DFT results

MS2 predicts that CrB-type nickel monoboride has a cell volume (8 atoms) of 63.04 Å³.

PBEsol predicts that Li2VAlO4 (Pmmn) has a cell volume of 154.9 Å³ and a number of atoms in the cell of 16.

LDA gives TiIn3 (I4/mmm) a cell volume (Z = 2) of 158.3 Å³.

GFN1-xTB (tight binding) gives Ti3VC3 (Cmcm) a cell volume (Z = 4) of 290.4 Å³.

PET-OMat-S (machine-learned potential) gives InSc3N4 (P4/mmm) a cell volume of 95.42 Å³ and a number of formula units Z of 1.

PBEsol gives InAl2C (P6_3/mmc) a cell volume (8 atoms) of 117.5 Å³.

r2SCAN+rVV10 predicts that copper tantalum telluride (P-43m) has a cell volume (Z = 1) of 205.6 Å³.

HSE06 predicts that Ga5N2As3 (R3m) has a cell volume (hexagonal axes, 30 atoms) of 540.6 Å³ and a volume per atom of 18.02 Å³.

PET-MAD-S 1.6 (machine-learned potential) predicts that InGa2P3 (Pmm2) has a cell volume of 263.5 Å³ and a number of atoms in the cell of 12.

r2SCAN predicts that Pb3ZnSe2Te2 (R3m) has a cell volume (hexagonal axes, Z = 3) of 731.6 Å³.

AM05 predicts that AgCuAl2 (P-3m1) has a cell volume (4 atoms) of 66.00 Å³.

r2SCAN+D4 predicts that TaSi2P4 (P-3m1) has a cell volume (Z = 1) of 134.3 Å³.

PET-MAD-S 1.6 (machine-learned potential) predicts that LaAlSn2 (P-3m1) has a cell volume of 225.1 Å³ and a number of formula units Z of 2.

r2SCAN gives CrB-type ZrAl (Cmcm) a cell volume of 156.9 Å³ and a number of atoms in the cell of 8.

r2SCAN predicts that lithium gallium ditelluride (R-3m) has a cell volume (hexagonal axes) of 298.3 Å³ and a number of formula units Z of 3.

r2SCAN gives NaZr8Al2Bi4N4 (Pm) a cell volume (19 atoms) of 380.6 Å³.